Computed values

Q: What does r²SCAN give for TbB2C2 (space group #127)?
A: The 5d orbital population per Tb atom (occupied states) is 1.8, the centre of gravity of the occupied Tb 5d states with respect to the Fermi energy is -4.67 eV, the 2p orbital population per B atom (occupied states) is 2.3, the 2p orbital population per C atom (occupied states) is 3.4 and the centre of gravity of the occupied C 2p states with respect to the Fermi energy is -5.53 eV.

Task: estimate the r²SCAN result for Ca2PtSn (space group #11).
Answer: shear modulus 11.4 GPa, Young's modulus 31.5 GPa, Poisson's ratio ν 0.38, mass density 5.99 g/cm³ and inverse volume compressibility 38.6 GPa

Q: What does r²SCAN+U give for O3-NaCrO2?
A: The ab-plane effective electron mass is 1.5 mₑ and the electron effective mass along c is 3.4 mₑ.

Q: What does MACE-MPA-0 (machine-learned potential) give for ScZn2Ga2 (space group I4/mmm)?
A: The isotropic shear modulus μ (Hill approximation) is 36.09 GPa, the isotropic Young's modulus in the Voigt–Reuss–Hill (VRH) scheme is 93.52 GPa, the C11 is 107.7 GPa, the C12 is 56.28 GPa, the C13 is 55.56 GPa and the C33 is 141.7 GPa.

Q: What does r²SCAN give for Ba8PtSi2O14 (space group #12)?
A: The NLO coefficient d_powder is 0.00 pm/V and the largest second-harmonic generation d coefficient for all-parallel polarisations is 0.00 pm/V.

Task: estimate the r²SCAN+rVV10 shifted to the HSE06 gap result for Bi3AlSe6 (space group #36).
Answer: long-wavelength refractive index 3.64, ε∞ 13.3, n at 589 nm 5.13, optical anisotropy Δn in the long-wavelength limit 0.160, birefringence at 589 nm 0.562 and lowest photon energy with direct absorption coefficient α_dir ≥ 1 μm⁻¹ 1.90 eV

Task: estimate the r²SCAN+rVV10 result for gibbsite Al(OH)3 (space group #14).
Answer: energy above hull (E_hull) 12 meV/atom, atomisation energy per atom 4.67 eV per atom and mass density 2.51 g/cm³
As measured, Al(OH)3 (P21/c) has a cohesive energy of 716.42 kcal/mol (enthalpy of atomisation at 298.15 K) and a density of 2.42 g/cm³ (monoclinic, 298 K).

Q: What does DFT-LDA give for Cd4Hg2S4TeSe (space group #1) (remark: doubtful: the gap is so narrow that the bands may be crossed or inverted)?
A: The computed minimum vertical band gap is 0.048 eV.

Q: What does r²SCAN+rVV10 with HSE06 band edges give for a copper (100) contact to Cu3VS4 (100) (remark: this method failed a lab check: a barrier's change between two metals on one substrate)?
A: The electron barrier height is 0.539 eV and the hole barrier height is 1.46 eV.

Task: estimate the r²SCAN result for the (001) surface of DyOs2Si2 (space group I4/mmm) (ending in half a plane of Dy over Si).
Answer: outward shift δz of outer Dy atoms with respect to mid-slab -0.45 Å

Task: estimate the GGA-PBEsol result for ZrPtCuAl (space group F-43m).
Answer: N(E) within ~0.2 eV of EF 0.368 states/eV per atom, mean Fermi speed 3.685 10⁵ m/s, isotropic shear modulus μ (Hill approximation) 30.10 GPa, isotropic Young's modulus in the Voigt–Reuss–Hill (VRH) scheme 85.25 GPa, C11 193.7 GPa and C12 156.8 GPa

Q: What does optB88-vdW give for NbMo (space group #221) (uniaxially strained by -3% along [110]) (remark: without LO-TO splitting)?
A: The highest phonon wavenumber at q = 0 (without LO–TO splitting) is 253 cm⁻¹.